Computed values

Task: estimate the r²SCAN + spin-orbit coupling result for Cs2AgSbCl6 double perovskite (Fm-3m).
Answer: undoped conductivity over relaxation time (900 K) 0.00097 ×10¹⁸ per Ω m s

Q: What does HSE06 + spin-orbit coupling give for SnNb3S6 (#193)?
A: The undoped conductivity over relaxation time (300 K) is 120 ×10¹⁸ per Ω m s, the undoped conductivity over relaxation time (600 K) is 120 ×10¹⁸ per Ω m s and the undoped conductivity over relaxation time (900 K) is 120 ×10¹⁸ per Ω m s.

Task: estimate the r²SCAN + spin-orbit coupling result for YbCdGe (#189) (remark: The undoped crystal's own electrons and holes change the coefficient by 10 μV/K or more up to 10²¹ per cm³ at 300 K, up to 10²¹ at 600 K and up to 10²¹ at 900 K, and the second set's often at heavier doping and lower temperature too. Those values, of which some even have their sign reversed, hang on the overlap, and on giving electrons and holes the same relaxation time. r2SCAN can close a real gap).
Answer: undoped conductivity over relaxation time (300 K) 17 ×10¹⁸ per Ω m s, undoped conductivity over relaxation time (600 K) 53 ×10¹⁸ per Ω m s and undoped conductivity over relaxation time (900 K) 86 ×10¹⁸ per Ω m s

Q: What does r²SCAN + spin-orbit coupling give for antiperovskite K3AuO (remark: The undoped crystal's own electrons and holes change the coefficient by 10 μV/K or more up to 10¹⁹ per cm³ at 600 K and up to 10²⁰ at 900 K, and the second set's often at heavier doping and lower temperature too. Those values, of which some even have their sign reversed, hang on the gap, and on giving electrons and holes the same relaxation time. r2SCAN usually makes a gap too narrow. HSE06 gives these bands a gap of 1.39 eV)?
A: The undoped conductivity over relaxation time (600 K) is 0.059 ×10¹⁸ per Ω m s and the undoped conductivity over relaxation time (900 K) is 0.76 ×10¹⁸ per Ω m s.

Task: estimate the HSE06 + spin-orbit coupling result for ordered InAs0.5P0.5 (#122).
Answer: undoped conductivity over relaxation time (600 K) 0.00065 ×10¹⁸ per Ω m s and undoped conductivity over relaxation time (900 K) 0.021 ×10¹⁸ per Ω m s

Q: What does HSE06 hybrid DFT give for Li3SmBi2 (#164)?
A: The undoped conductivity over relaxation time (a, 300 K) is 1.5 ×10¹⁸ per Ω m s, the undoped conductivity over relaxation time (a, 600 K) is 3.8 ×10¹⁸ per Ω m s, the undoped conductivity over relaxation time (a, 900 K) is 7.2 ×10¹⁸ per Ω m s, the undoped conductivity over relaxation time (c, 300 K) is 4.6 ×10¹⁸ per Ω m s, the undoped conductivity over relaxation time (c, 600 K) is 9.8 ×10¹⁸ per Ω m s and the undoped conductivity over relaxation time (c, 900 K) is 15 ×10¹⁸ per Ω m s.

Task: estimate the HSE06 + spin-orbit coupling result for K3AuGe4 (Pmmn).
Answer: undoped conductivity over relaxation time (600 K) 0.00022 ×10¹⁸ per Ω m s and undoped conductivity over relaxation time (900 K) 0.015 ×10¹⁸ per Ω m s

Task: estimate the r²SCAN + spin-orbit coupling result for TaIrSi (#62) (remark: The undoped crystal's own electrons and holes change the coefficient by 10 μV/K or more up to 10²¹ per cm³ at 300 K, up to 10²¹ at 600 K and up to 10²¹ at 900 K, and the second set's often at heavier doping and lower temperature too. Those values, of which some even have their sign reversed, hang on the overlap, and on giving electrons and holes the same relaxation time. HSE06 gives these bands no gap).
Answer: undoped conductivity over relaxation time (300 K) 59 ×10¹⁸ per Ω m s, undoped conductivity over relaxation time (600 K) 60 ×10¹⁸ per Ω m s and undoped conductivity over relaxation time (900 K) 61 ×10¹⁸ per Ω m s

Q: What does HSE06 + spin-orbit coupling give for Ba2SrCaTe4 (P2/m)?
A: The undoped conductivity over relaxation time (900 K) is 3.8e-05 ×10¹⁸ per Ω m s.

Task: estimate the r²SCAN + spin-orbit coupling result for Bi2Sn2Te5 (P-3m1) (remark: The undoped crystal's own electrons and holes change the coefficient by 10 μV/K or more up to 10¹⁹ per cm³ at 300 K, up to 10²⁰ at 600 K and up to 10²⁰ at 900 K, and the second set's often at heavier doping and lower temperature too. Those values hang on the overlap, and on giving electrons and holes the same relaxation time. r2SCAN can close a real gap. HSE06 gives these bands no gap).
Answer: undoped conductivity over relaxation time (300 K) 3.5 ×10¹⁸ per Ω m s, undoped conductivity over relaxation time (600 K) 7.9 ×10¹⁸ per Ω m s and undoped conductivity over relaxation time (900 K) 12 ×10¹⁸ per Ω m s

Task: estimate the r²SCAN + spin-orbit coupling result for CuGaTe2 (#156) (remark: The undoped crystal's own electrons and holes change the coefficient by 10 μV/K or more up to 10²⁰ per cm³ at 300 K, up to 10²¹ at 600 K and up to 10²¹ at 900 K, and the second set's often at heavier doping and lower temperature too. Those values, of which some even have their sign reversed, hang on the overlap, and on giving electrons and holes the same relaxation time. r2SCAN can close a real gap).
Answer: undoped conductivity over relaxation time (300 K) 23 ×10¹⁸ per Ω m s, undoped conductivity over relaxation time (600 K) 31 ×10¹⁸ per Ω m s and undoped conductivity over relaxation time (900 K) 39 ×10¹⁸ per Ω m s

Task: estimate the r²SCAN + spin-orbit coupling result for ZrCl (R-3m) (remark: The undoped crystal's own electrons and holes change the coefficient by 10 μV/K or more up to 10²⁰ per cm³ at 300 K, up to 10²⁰ at 600 K and up to 10²¹ at 900 K, and the second set's often at heavier doping and lower temperature too. Those values, of which some even have their sign reversed, hang on the overlap, and on giving electrons and holes the same relaxation time. r2SCAN can close a real gap. HSE06 gives these bands no gap).
Answer: undoped conductivity over relaxation time (a, 300 K) 34 ×10¹⁸ per Ω m s, undoped conductivity over relaxation time (a, 600 K) 39 ×10¹⁸ per Ω m s, undoped conductivity over relaxation time (a, 900 K) 44 ×10¹⁸ per Ω m s, undoped conductivity over relaxation time (c, 300 K) 0.67 ×10¹⁸ per Ω m s, undoped conductivity over relaxation time (c, 600 K) 0.45 ×10¹⁸ per Ω m s and undoped conductivity over relaxation time (c, 900 K) 0.35 ×10¹⁸ per Ω m s

Task: estimate the HSE06 + spin-orbit coupling result for KMo3S3 (#176).
Answer: undoped conductivity over relaxation time (300 K) 69 ×10¹⁸ per Ω m s, undoped conductivity over relaxation time (600 K) 84 ×10¹⁸ per Ω m s and undoped conductivity over relaxation time (900 K) 87 ×10¹⁸ per Ω m s

Task: estimate the r²SCAN + spin-orbit coupling result for Ba2Zn2Bi2O (#194) (remark: The undoped crystal's own electrons and holes change the coefficient by 10 μV/K or more up to 10¹⁸ per cm³ at 300 K, up to 10¹⁹ at 600 K and up to 10²⁰ at 900 K, and the second set's often at heavier doping and lower temperature too. Those values, of which some even have their sign reversed, hang on the gap, and on giving electrons and holes the same relaxation time. r2SCAN can close a real gap).
Answer: undoped conductivity over relaxation time (a, 300 K) 0.54 ×10¹⁸ per Ω m s, undoped conductivity over relaxation time (a, 600 K) 1.9 ×10¹⁸ per Ω m s and undoped conductivity over relaxation time (a, 900 K) 4.1 ×10¹⁸ per Ω m s

Q: What does r²SCAN + spin-orbit coupling give for TaNiAs (Pnma) (remark: The undoped crystal's own electrons and holes change the coefficient by 10 μV/K or more up to 10²¹ per cm³ at 300 K, up to 10²¹ at 600 K and up to 10²¹ at 900 K, and the second set's often at heavier doping and lower temperature too. Those values hang on the overlap, and on giving electrons and holes the same relaxation time. r2SCAN can close a real gap. HSE06 gives these bands no gap)?
A: The undoped conductivity over relaxation time (c, 300 K) is 41 ×10¹⁸ per Ω m s, the undoped conductivity over relaxation time (c, 600 K) is 58 ×10¹⁸ per Ω m s and the undoped conductivity over relaxation time (c, 900 K) is 79 ×10¹⁸ per Ω m s.

Task: estimate the r²SCAN + spin-orbit coupling result for ThPSe (P4/nmm) (remark: The undoped crystal's own electrons and holes change the coefficient by 10 μV/K or more up to 10²¹ per cm³ at 300 K, up to 10²¹ at 600 K and up to 10²¹ at 900 K, and the second set's often at heavier doping and lower temperature too. Those values hang on the overlap, and on giving electrons and holes the same relaxation time. r2SCAN can close a real gap).
Answer: undoped conductivity over relaxation time (a, 300 K) 620 ×10¹⁸ per Ω m s, undoped conductivity over relaxation time (a, 600 K) 620 ×10¹⁸ per Ω m s and undoped conductivity over relaxation time (a, 900 K) 630 ×10¹⁸ per Ω m s

Task: estimate the HSE06 + spin-orbit coupling result for molybdenite (MoS2) (#194).
Answer: undoped conductivity over relaxation time (a, 900 K) 0.0018 ×10¹⁸ per Ω m s and undoped conductivity over relaxation time (c, 900 K) 0.00096 ×10¹⁸ per Ω m s

Q: What does HSE06 + spin-orbit coupling give for InS (#187)?
A: The undoped conductivity over relaxation time (900 K) is 0.00015 ×10¹⁸ per Ω m s.

Q: What does r²SCAN + spin-orbit coupling give for Y4TiO4Se4 (C2/m) (remark: The undoped crystal's own electrons and holes change the coefficient by 10 μV/K or more up to 10¹⁸ per cm³ at 600 K and up to 10²⁰ at 900 K, and the second set's often at heavier doping and lower temperature too. Those values, of which some even have their sign reversed, hang on the gap, and on giving electrons and holes the same relaxation time. r2SCAN usually makes a gap too narrow. HSE06 gives these bands a gap of 1.18 eV)?
A: The undoped conductivity over relaxation time (best conducting, 300 K) is 6.3e-05 ×10¹⁸ per Ω m s, the undoped conductivity over relaxation time (best conducting, 600 K) is 0.081 ×10¹⁸ per Ω m s, the undoped conductivity over relaxation time (best conducting, 900 K) is 1.1 ×10¹⁸ per Ω m s, the undoped conductivity over relaxation time (second, 300 K) is 9.3e-06 ×10¹⁸ per Ω m s, the undoped conductivity over relaxation time (second, 600 K) is 0.014 ×10¹⁸ per Ω m s and the undoped conductivity over relaxation time (second, 900 K) is 0.17 ×10¹⁸ per Ω m s.

Q: What does HSE06 + spin-orbit coupling give for BaCaSi (#62)?
A: The undoped conductivity over relaxation time (600 K) is 0.0097 ×10¹⁸ per Ω m s and the undoped conductivity over relaxation time (900 K) is 0.15 ×10¹⁸ per Ω m s.

Q: What does r²SCAN + spin-orbit coupling give for InPSe3S (#1)?
A: The undoped conductivity over relaxation time (900 K) is 2.6e-05 ×10¹⁸ per Ω m s.

Task: estimate the r²SCAN + spin-orbit coupling result for BaCuSb (#194) (remark: The undoped crystal's own electrons and holes change the coefficient by 10 μV/K or more up to 10²⁰ per cm³ at 300 K, up to 10²⁰ at 600 K and up to 10²⁰ at 900 K, and the second set's often at heavier doping and lower temperature too. Those values, of which some even have their sign reversed, hang on the overlap, and on giving electrons and holes the same relaxation time. r2SCAN can close a real gap. HSE06 gives these bands no gap).
Answer: undoped conductivity over relaxation time (a, 300 K) 14 ×10¹⁸ per Ω m s, undoped conductivity over relaxation time (a, 600 K) 18 ×10¹⁸ per Ω m s, undoped conductivity over relaxation time (a, 900 K) 24 ×10¹⁸ per Ω m s, undoped conductivity over relaxation time (c, 300 K) 4.6 ×10¹⁸ per Ω m s, undoped conductivity over relaxation time (c, 600 K) 5.5 ×10¹⁸ per Ω m s and undoped conductivity over relaxation time (c, 900 K) 6.6 ×10¹⁸ per Ω m s

Q: What does HSE06 + spin-orbit coupling give for Ba2SiP2 (P21/c)?
A: The undoped conductivity over relaxation time (best conducting, 600 K) is 0.0026 ×10¹⁸ per Ω m s, the undoped conductivity over relaxation time (best conducting, 900 K) is 0.070 ×10¹⁸ per Ω m s, the undoped conductivity over relaxation time (second, 600 K) is 0.0016 ×10¹⁸ per Ω m s, the undoped conductivity over relaxation time (second, 900 K) is 0.038 ×10¹⁸ per Ω m s, the undoped conductivity over relaxation time (third, 600 K) is 0.0015 ×10¹⁸ per Ω m s and the undoped conductivity over relaxation time (third, 900 K) is 0.037 ×10¹⁸ per Ω m s.

Q: What does HSE06 + spin-orbit coupling give for CaGaN (#129)?
A: The undoped conductivity over relaxation time (a, 300 K) is 590 ×10¹⁸ per Ω m s, the undoped conductivity over relaxation time (a, 600 K) is 590 ×10¹⁸ per Ω m s, the undoped conductivity over relaxation time (a, 900 K) is 590 ×10¹⁸ per Ω m s, the undoped conductivity over relaxation time (c, 300 K) is 67 ×10¹⁸ per Ω m s, the undoped conductivity over relaxation time (c, 600 K) is 67 ×10¹⁸ per Ω m s and the undoped conductivity over relaxation time (c, 900 K) is 66 ×10¹⁸ per Ω m s.